Calculated properties

Compound, Space group, Case, Functional, Remark, Result
MgSr5N2Sb2, I4/mmm, -, DFT-HSE06, -, harmonic average of the effective mass of holes over crystal directions 0.197 m_e
Ag2PSe3, P212121, "I on Se's site, site 4a at 0.21 0.88 0.74, in the growth that favours it most", r2SCAN with HSE06 band edges, -, defect formation energy E^f for a mid-gap Fermi level 1.75 eV
La3BaS4, P6_3/mmc, -, r2SCAN+rVV10, -, reflectivity for light of wavelength 450 nm 14 %; reflectivity for light of wavelength 550 nm 9 %; reflectivity for light of wavelength 633 nm 36 %; reflectivity for light of wavelength 650 nm 44 %
amorphous Si55H31N8O6 at 1.809 g/cm³, -, -, r2SCAN with HSE06's shift, a learned potential made the glass; this method failed a lab check: refractive index, refractive index at 633 nm 2.752
IrCu2Ga8, C2/m, -, DFT-r2SCAN, -, Vzz at the Cu nucleus -0.22 ×10²¹ V/m²; Cu quadrupolar coupling magnitude 1.16 MHz; frequency of the uppermost Cu NQR line 0.628 MHz
Ag3CrF7, Cm, -, DFT-r2SCAN, -, Cr atomic magnetic moment μ(Cr) 2.15 Bohr magnetons
C10H10BrNS, P-1, -, r2SCAN+rVV10, -, Vzz at the N nucleus -3.42 ×10²¹ V/m²; asymmetry parameter η of the N EFG tensor 0.11; N quadrupolar coupling magnitude 1.69 MHz; frequency of the uppermost N NQR line 1.32 MHz; Vzz at the S nucleus 16.4 ×10²¹ V/m²; asymmetry parameter η of the S EFG tensor 0.49
MgRu2O6, P42/mnm, -, DFT-r2SCAN, -, atomic volume 11 Å³/atom